DFT results

r2SCAN+rVV10 run on Cs3Ho2TmSe6 [C2/m, no. 12] finished: b-axis hole effective mass = 0.54 m_e, hole effective mass along [100] = 0.54 m_e, mh* (⊥ ab plane) = 4.1 m_e
r²SCAN run on Mn5B6 [Cmmm, no. 65] finished: optical reflectivity R at 450 nm = 48 %, optical reflectivity R at 550 nm = 51 %, optical reflectivity R at 633 nm = 53 %, optical reflectivity R at 650 nm = 53 %
r²SCAN run on Cu2MgMnS4 [I-42m] finished: μ_0M_s = 0.23 T, Fermi-level spin polarization = 100 %
r²SCAN run on SrMnIrSi2 [I-4m2, no. 119], 193Ir Mössbauer spectrum finished: Ir isomer shift δ (vs. Ir metal) = 0.21 mm/s
PBEsol run on SnGe5S2Te4 [Cm, no. 8] finished: V/N = 25 A^3/atom
OFR2 run on ScTe3 [Cmcm, no. 63] (remark: doubtful: it includes the strain energy of another functional's geometry) finished: heat of formation = -0.8 eV atom⁻¹
r2SCAN+rVV10 run on Nb2PdSe4S2 [C2/m, no. 12] finished: mean ε2 over 800–2500 nm (interband only, no Drude term) = 5.0
r²SCAN run on Nb2N3 [Pnma, no. 62], Mo as a dilute alloying solute finished: dissolution energy of molybdenum = -1.25 eV, solution energy of Mo at the solubility limit = -0.04 eV, ΔV per Mo atom = -1.3 Å³
r²SCAN run on La2CrAl3 [R-3m, no. 166] finished: shear modulus μ = 47.4 GPa, elastic modulus = 115 GPa, Poisson coefficient = 0.21, crystallographic density Dx = 5.05 g/cm^3, bulk modulus of elasticity = 66.4 GPa, universal elastic anisotropy (AU) = 0.06
HSE06 run on KZn2(BO3)Cl2 [R32], B vacancy finished: trap level Et − Ev (+/2+) = 0.71 eV, trap depth Ec − Et (+/2+) = 4.88 eV, trap level Et − Ev (0/+) = 2.34 eV, trap depth Ec − Et (0/+) = 3.24 eV, trap level Et − Ev (-/0) = 2.41 eV, trap depth Ec − Et (-/0) = 3.18 eV
SG4 run on Ge7STe6 [R-3m, no. 166] finished: theoretical smallest valence-to-conduction band gap at the same k-point = 0.253 eV
Stillinger-Weber (force field) run on Zn6Te5Se [I222] (remark: doubtful: it relaxed to a cell whose proportions differ from the given one's by over 8%) finished: V/N = 26 A^3/atom
r2SCAN, for the best-conducting or the mean polarisation run on Ba8Pb2Sn3Sb3O24 [Pm-3m, no. 221], wavelength: 555, thickness: 200 finished: lowest plasmon energy (best-conducting or mean polarization) = 0.46 eV, photon energy at which the imaginary part of the interband dielectric function reaches 1 (highest-conductivity polarization or polarization average) = 0.76 eV
r²SCAN run on La3ScAs5 [P63/mcm, no. 193] finished: orbital-resolved DOS at EF for La 5d (eV⁻¹ per La atom) = 0.082, orbital-resolved DOS at EF for La 4f (eV⁻¹ per La atom) = 0.058, orbital-resolved DOS at EF for Sc 3d (eV⁻¹ per Sc atom) = 0.11, orbital-resolved DOS at EF for As 4s (eV⁻¹ per As atom) = 0.009, orbital-resolved DOS at EF for As 4p (eV⁻¹ per As atom) = 0.34
r2SCAN+rVV10 run on Tl8Br3Cl4 [C2/m, no. 12] finished: V/N = 35 A^3/atom
r²SCAN run on AsP2O7 [P1] finished: energy separation ΔE to the next valence band = 0.90 eV
HSE06, intrinsic part, bands filled at 300 K run on CdPb2Bi2 [I4/mmm, no. 139] finished: HSE06 SHC = 998 ħ/e S/cm, unconventional spin Hall conductivity (HSE06, spin polarisation along the spin flow) = 5 ħ/e S/cm
r2SCAN+rVV10 shifted to the HSE06 gap run on C12H16Br2N4NiO4 [P21/c, no. 14] finished: refractive index n (λ → ∞) = 1.73, high-frequency dielectric constant ε∞ = 2.99, RI at 589 nm = 1.76, static electronic birefringence = 0.265, optical birefringence at 589 nm = 0.290, νd = 31
r²SCAN run on Zr4CuP [P4/mcc] finished: DOS near EF (about ±0.4 eV) = 0.841 states/eV per atom
r2SCAN+rVV10 run on Ag2HgSiSeS3 [Cm, no. 8] finished: V/N = 23 A^3/atom
r2SCAN+rVV10 run on La6MgGe2Se14 [P3, no. 143] finished: energy separation ΔE to the next valence band = 0.08 eV
MACE-MPA-0 (machine-learned potential) run on Li2PbO3 [Cmc21, no. 36] finished: heat of formation = -1.5 eV atom⁻¹
r²SCAN run on Cu3(PO4)2 [P-1, no. 2] finished: total magnetic moment per atom = 0.0 μB/atom
r2SCAN+rVV10 run on MgSnTe2 [R-3m, no. 166] finished: density of electronic states at εF = 0.023 per eV per atom